Computed values

AgTl2AlF6 (Fm-3m) was studied in WC, where its unit cell volume equals 606.3 Å³, its number of formula units Z equals 4 and its volume per atom equals 15.16 Å³.

FeNi3CuAl3 (P4mm, #99) was studied in LDA, where its unit cell volume equals 88.55 Å³, its number of atoms in the cell equals 8 and its volume per atom equals 11.07 Å³.

YTeCl (P4/nmm, #129) was studied in vdW-DF-C09, where its unit cell volume (Z = 2) equals 147.9 Å³ and its volume per atom equals 24.65 Å³.

Within rigid-ion Morse (force field), ordered Sn0.5Si0.5O2 (F-43m, #216) is found to have a unit cell volume of 540.8 Å³, a number of atoms in the cell of 24 and a volume per atom of 22.53 Å³.

CdRhTe (F-43m, #216) was studied in WC, where its unit cell volume equals 252.9 Å³ and its number of atoms in the cell equals 12.

Within GGA-PBEsol, Cu2CdGeS2Te2 (C2) is found to have a unit cell volume of 372.7 Å³ and a number of atoms in the cell of 16.

InAlS2 (C2/m) was studied in r²SCAN, where its unit cell volume equals 423.7 Å³ and its number of atoms in the cell equals 16.

Within PET-OMat-S (machine-learned potential), cubic perovskite LiTaO3 is found to have a unit cell volume of 62.10 Å³, a number of atoms in the cell of 5 and a volume per atom of 12.42 Å³.

Within HSE, RuPdAs (F-43m, #216) is found to have a unit cell volume (Z = 4) of 186.2 Å³.

Within GGA-PBEsol, LiRuGa2 (Fm-3m, #225) is found to have a unit cell volume (16 atoms) of 215.6 Å³.

ZrS2 (Fd-3m) was studied in GGA-PBEsol, where its unit cell volume (48 atoms) equals 1092 Å³.

VF3 (Pm-3m, #221) was studied in vdW-DF-cx, where its unit cell volume (Z = 1) equals 56.93 Å³.

Ti3VC2 (R-3m) was studied in HSE, where its unit cell volume (hexagonal axes, 36 atoms) equals 445.0 Å³.

wurtzite GaP was studied in vdW-DF-cx, where its unit cell volume equals 83.09 Å³, its number of formula units Z equals 2 and its volume per atom equals 20.77 Å³.

Within EAM (force field), TaCo (Pm-3m, #221) (remark: not the ground state) is found to have a unit cell volume of 28.29 Å³ and a number of atoms in the cell of 2.

Within r²SCAN, LaZnCu4 (F-43m, #216) is found to have a unit cell volume of 375.5 Å³, a number of formula units Z of 4 and a volume per atom of 15.64 Å³.